Computed values

When NaOs2Br8 in #2 is calculated with r²SCAN+rVV10, the largest sphere-integrated spin magnetic moment is 0.25 μ_B.

We ran r²SCAN+U+rVV10 on Tl2MnPdBr6 in C2/m and found that its largest sphere-integrated spin magnetic moment is 4.47 μ_B.